Calculated properties

According to r2SCAN meta-GGA, CaNiGeH (P4/nmm) has a cell volume V of 122.5 Å³, a number of atoms in the cell of 8 and a volume per atom of 15.31 Å³.
According to MS-PBEl, PdAu₂InSb (No. 156) has a unit cell volume (Z = 1) of 103.6 Å³ and a volume per atom of 20.72 Å³.
At the r2SCAN+rVV10 level, NaTlPb₂Br₆ (No. 146) shows a unit cell volume (hexagonal axes) of 1060 Å³ and a number of atoms in the cell of 30.
According to PET-OMAD-S (machine-learned potential), In₂SnS (No. 31) has a unit cell volume of 241.5 Å³, a number of atoms in the cell of 8 and a volume per atom of 30.19 Å³.